Computed values

compound  symmetry  case  method  Sommerfeld coefficient [mJ/(mol K²)]  lab value
YMnSiN  -  (100) film, about 7 Å thick (on the ordered crystal's own axes), with Fe for the outermost Mn  PBEsol+DMFT  22.580  -
W3Ta2MoAl2  Pm  -  PBEsol+DMFT  8.760  -
orthorhombic AlMo2  Fmmm  -  PBEsol+DMFT  4.989  -
Hf2NbSi2Ge  Cmmm  -  PBEsol+DMFT  6.822  -
monoclinic NiW3Al2  C2  at a pressure of 8 GPa  PBEsol+DMFT  8.958  -
Ta5Fe  P4/mmm  +2.4% biaxial strain in the (100) plane  PBEsol+DMFT  16.446  -
tetragonal Al4Co5  I4/mmm  under biaxial strain of -1.5% in the (001) plane  PBEsol+DMFT  39.609  -
orthorhombic Ir2MoTa  Cmmm  -  PBEsol+DMFT  7.060  -
orthorhombic ZnFe3  Cmmm  -  PBEsol+DMFT  48.80  -
Ta3Cr3Ge2  R32  -  PBEsol+DMFT  13.672  -
AlV2C MAX phase  -  -2% uniaxial strain parallel to [11-20]  PBEsol+DMFT  7.276  unstrained AlV2C (MAX phase, P63/mmc): Sommerfeld coefficient = 9.08 mJ/(mol K²) (low-temperature heat capacity)
A15 Cr3Ge  -  under biaxial strain of -4.5% in the (111) plane  PBEsol+DMFT  8.644  -
Ca2LaNi  P4mm  -  PBEsol+DMFT  8.960  -
orthorhombic ReTiV2S8  Pmm2  -  PBEsol+DMFT  28.98  -
tetragonal AgNi2Ta  P4/mmm  -  PBEsol+DMFT  11.712  -
monoclinic NiAsS4  C2/m  -  PBEsol+DMFT  12.810  -